Simulation summary

r²SCAN predicts that cubic Sc3GaO6 (space group Ia-3) has a total magnetic moment of 0.00 μB/formula unit.

r2SCAN+U predicts that vacancy-ordered double perovskite Cs2MoCl6 has a total magnetic moment of 2.00 μB/formula unit.

HSE06 predicts that RbCoBiCl6 (space group P312) (remark: another spin order may be lower) has a total magnetic moment of 3.00 μB/formula unit.

HSE06 gives GdRhP (space group I41md) (remark: other calculations of this phase find no net moment) a total magnetic moment of 7.09 μB/formula unit.

r²SCAN gives rhombohedral La2Cu8Zn9 (space group R-3m) a total magnetic moment of 0.00 μB/formula unit.

r²SCAN gives monoclinic VAg4 (space group C2/m) a total magnetic moment of 0.00 μB/formula unit.

rVV10+SOC predicts that CeHI2 (space group R3m) (remark: another spin order may be lower) has a total magnetic moment of 0.96 μB/formula unit.

r2SCAN+D4 gives (CNCl)3(CO2) (space group Pmm2) a total magnetic moment of 0.00 μB/formula unit.